DFT results

Crystal & Symmetry & Method & Density of electronic states at ε$_F$ [per eV per atom] \\
\hline
Ag2Ni2RhO6 & C2/m & r2SCAN+U & 0.31 \\